Q: What does r²SCAN give for Zn₂NiCo in P4/mmm?
A: The unit cell volume (Z = 1) is 46.92 Å³.

Task: estimate the HSE12+SOC result for Pt₇Zr in Fm-3m.
Answer: unit cell volume 499.7 Å³ and number of formula units Z 4

Q: What does r2SCAN+U+rVV10 give for MnCs₂F₅ in Cmc2₁?
A: The volume of the unit cell (32 atoms) is 670.7 Å³ and the volume per atom is 20.96 Å³.

Q: What does PET-OMAD-S (machine-learned potential) give for 6H-SiC?
A: The unit cell volume is 124.2 Å³ and the number of atoms in the cell is 12.

Task: estimate the r²SCAN result for TaTiN in P3m1.
Answer: unit cell volume (Z = 1) 38.35 Å³ and volume per atom 12.78 Å³

Q: What does r2SCAN+rVV10 give for Mg₂BaCl₆ in P-31m?
A: The unit cell volume is 241.5 Å³ and the number of atoms in the cell is 9.

Task: estimate the r²SCAN result for α-Bi₂Mg₃.
Answer: cell volume V (5 atoms) 138.9 Å³

Task: estimate the LDA result for NiLaGe₃ in I4mm.
Answer: unit cell volume (Z = 2) 178.9 Å³ and volume per atom 17.89 Å³

Task: estimate the MACE-MPA-0 (machine-learned potential) result for C36 Laves phase Co₂Nb.
Answer: cell volume V 307.3 Å³ and number of atoms in the cell 24

Task: estimate the GGA-PBEsol result for Ag₂CsCl₂I in P2₁/m.
Answer: unit cell volume (12 atoms) 380.1 Å³

Q: What does vdW-DF3-opt2 give for Th₃N₂S₂F₂ in I-4m2?
A: The conventional cell volume is 307.4 Å³ and the number of atoms in the cell is 18.

Task: estimate the GGA-PBEsol result for CuSrBaP₂ in Cmc2₁.
Answer: unit-cell volume (Z = 4) 524.9 Å³

Task: estimate the r2SCAN+rVV10 result for TcY₂O₄ in Cmce.
Answer: volume of the conventional unit cell (28 atoms) 372.7 Å³

Q: What does OFR2 give for GaNiRu₂ in P4/mmm?
A: The unit cell volume (4 atoms) is 50.56 Å³.

Task: estimate the r²SCAN result for Ti2NiPt in P4/mmm.
Answer: volume of the unit cell (Z = 1) 57.32 Å³ and volume per atom 14.33 Å³

Q: What does GGA-PBEsol give for AgZrGe₂ in P4/nmm?
A: The unit cell volume is 140.2 Å³ and the number of formula units Z is 2.

Q: What does GGA-PBE give for hexagonal NbB₂?
A: The cell volume (3 atoms) is 27.81 Å³ and the volume per atom is 9.271 Å³.

Q: What does LDA give for Au5Al in P4/mmm?
A: The unit cell volume (Z = 1) is 98.49 Å³ and the volume per atom is 16.41 Å³.

Q: What does rVV10 give for monoclinic L-histidine (C₆H₉N₃O₂)?
A: The unit cell volume (Z = 2) is 346.3 Å³.

Q: What does r2SCAN+rVV10 give for InMoO4(O2) in Imm2?
A: The volume of the unit cell (Z = 2) is 224.0 Å³ and the volume per atom is 14.00 Å³.

Q: What does HSE give for TaTi5Co2 in P-4m2?
A: The cell volume V is 118.8 Å³ and the number of formula units Z is 1.

Task: estimate the r²SCAN result for AgCa₂O₃ in Immm.
Answer: volume of the conventional unit cell (Z = 2) 164.2 Å³

Task: estimate the r²SCAN result for Cs2PbClBr5 in I4mm.
Answer: unit-cell volume (Z = 2) 664.8 Å³

Q: What does RPBE give for ordered Sn₀.₅Ge₀.₅O₂ in Cmmm?
A: The cell volume (12 atoms) is 136.3 Å³.